Calculations on VRhCoNi in Pmmm with DFT-PBEsol yield a net magnetisation per formula unit of 0.69 μB. With DFT-r2SCAN, we obtain for Pt3Ag4 in C2/m a net magnetisation per formula unit of 0.00 μB.